Task: estimate the r²SCAN with spin–orbit coupling result for Ba3 Lu2 O9 W1 in P-3m1, no. 164.
Answer: valence-band spin splitting 0.00 meV, α (VB spin splitting) 0.00 eV Å, split-off gap in the conduction band 0.38 eV, conduction-band spin splitting 0.00 meV and linear spin-splitting coefficient of the conduction band 0.00 eV Å

Q: What does r²SCAN with spin–orbit coupling give for RbLi2Ga2(BO3)3 in P2/c?
A: The valence-band spin splitting is 0.00 meV, the α (VB spin splitting) is 0.00 eV Å, the conduction-band spin splitting is 0.00 meV and the linear spin-splitting coefficient of the conduction band is 0.00 eV Å.

Q: What does r²SCAN with spin–orbit coupling give for Ga1 O24 P6 Sb3 in R3, no. 146?
A: The valence-band spin splitting is 6 meV and the conduction-band spin splitting is 0.00 meV.

Q: What does r²SCAN with spin–orbit coupling give for Al1 Ge1 Se1 in R-3m, no. 166?
A: The valence-band spin splitting is 0.00 meV, the α (VB spin splitting) is 0.00 eV Å, the conduction-band spin splitting is 0.00 meV and the linear spin-splitting coefficient of the conduction band is 0.00 eV Å.